Calculated properties

crystal	space group	system	functional	result
CaNiGeSi	Cmcm, no. 63	-	r²SCAN	electrons per atom (filled shells, Ni 3d) 8.9; band centre from the Fermi level (filled shells, Ni 3d) -2.37 eV; electrons per atom (filled shells, Ge 4s) 1.5; band centre from the Fermi level (filled shells, Ge 4s) -8.84 eV; electrons per atom (filled shells, Ge 4p) 3.3; band centre from the Fermi level (filled shells, Ge 4p) -2.92 eV
La₂ScZn	P4mm, no. 99	-	vdW-DF	volume 29.2 Å³/atom
Ga₅As₃S₃	Pmm2, no. 25	hole-type charge carriers	r2SCAN + SOC	Seebeck coefficient at 900 K (doping 1e+18 per cm³) 554 μV/K; Seebeck coefficient at 900 K (doping 1e+19 per cm³) 356 μV/K; Seebeck coefficient at 900 K (doping 1e+20 per cm³) 169 μV/K; Seebeck coefficient at 900 K (doping 1e+21 per cm³) 74 μV/K
BaH2SiP4O14	P-1	at 600 K	r²SCAN	lattice thermal conductivity within one 100 nm grain (b) 1.8 W/(m K); lattice thermal conductivity within one 100 nm grain (c) 0.99 W/(m K)